{"compound": "tetragonal Cu1 Fe1 Rh1", "space_group": "P4/nmm", "method": "DFT-r2SCAN", "saturation magnetization [T]": 1.21, "spin polarization of the density of states at the Fermi level [%]": -50}
{"compound": "triclinic Fe1 N2 Sr2", "space_group": "P-1", "method": "DFT-r2SCAN", "saturation magnetization [T]": 0.050}
{"compound": "triclinic O12 Sb4 V1", "space_group": "P1", "method": "r²SCAN+U", "saturation magnetization [T]": 0.057}
{"compound": "cubic Laves phase YCo₂", "method": "DFT-r2SCAN", "saturation magnetization [T]": 0.50, "spin polarization of the density of states at the Fermi level [%]": -75, "experimental value": "YCo2 (amorphous): saturation moment per atom = 1.07 μB (per Co atom, extrapolated to 0 K)"}
{"compound": "ZrNb3Ru4", "space_group": "Pmmm", "method": "DFT-r2SCAN", "saturation magnetization [T]": 0.13, "spin polarization of the density of states at the Fermi level [%]": 54}
{"compound": "tetragonal Mn1 Pt5 Sb1", "space_group": "P4/mmm", "method": "DFT-r2SCAN", "saturation magnetization [T]": 0.46, "spin polarization of the density of states at the Fermi level [%]": 19}
{"compound": "orthorhombic Ca1 F8 Na2 W1", "space_group": "Pmmm", "method": "r²SCAN+U", "saturation magnetization [T]": 0.16}
{"compound": "monoclinic Br8 Ga2 U1", "space_group": "C2/m", "method": "r²SCAN+rVV10", "saturation magnetization [T]": 0.063}